BaLa2O4 (Fd-3m) / DFT-PBEsol / volume of the conventional unit cell (Z = 8): 1124 Å³ / volume per atom: 20.08 Å³
Ti2Ru5 (R-3m) / DFT (r2SCAN) / volume of the conventional unit cell (hexagonal axes): 302.2 Å³ / number of formula units Z: 3 / volume per atom: 14.39 Å³
ZrSnS₄ (P2/m) / MACE-MPA-0+D3(BJ) (machine-learned potential) / volume of the conventional unit cell (Z = 1): 134.7 Å³
CaHfS3 (Pnma) / DFT (r2SCAN) / volume of the conventional unit cell: 437.2 Å³ / number of formula units Z: 4 / volume per atom: 21.86 Å³
ZnGa₆ON₆ (P6₃) / DFT (r2SCAN) / volume of the conventional unit cell (28 atoms): 321.2 Å³
Te₂O₅ (P2₁) / DFT (r2SCAN) / volume of the conventional unit cell: 199.5 Å³ / number of atoms in the cell: 14 / volume per atom: 14.25 Å³
Cd6ZnSeTe6 (Cm) / PET-OMAD-S (machine-learned potential) / volume of the conventional unit cell: 906.8 Å³ / number of atoms in the cell: 28 / volume per atom: 32.39 Å³
In2TeSe (R3m) / r2SCAN+rVV10 / volume of the conventional unit cell (hexagonal axes): 391.0 Å³ / number of formula units Z: 3
NiPdHg₄ (P4/mmm) / DFT (r2SCAN) / volume of the conventional unit cell: 124.8 Å³ / number of formula units Z: 1 / volume per atom: 20.80 Å³
NbAl5 (Cm) / DFT-PBEsol / volume of the conventional unit cell (12 atoms): 194.6 Å³
SrMo2O7 (R-3m) / DFT (r2SCAN) / volume of the conventional unit cell (hexagonal axes, Z = 3): 822.9 Å³
Zr₂Sc₄CoBi₂ (Amm2) / DFT-PBEsol / volume of the conventional unit cell (Z = 2): 387.1 Å³ / volume per atom: 21.50 Å³
Cd2Hg3STe4 (Cm) / BLYP / volume of the conventional unit cell: 744.9 Å³ / number of atoms in the cell: 20 / volume per atom: 37.25 Å³
PtAgBi₂ (P3̄m1) / PET-OMat-S (machine-learned potential) / volume of the conventional unit cell (4 atoms): 101.3 Å³ / volume per atom: 25.32 Å³
YSc₂AlN₄ (P1) / MACE-MPA-0 (machine-learned potential) / volume of the conventional unit cell: 191.9 Å³ / number of formula units Z: 2 / volume per atom: 12.00 Å³
BaCa₂MgSi₂O₈ (P3̄) / rigid-ion Morse (force field) / volume of the conventional unit cell: 177.4 Å³ / number of atoms in the cell: 14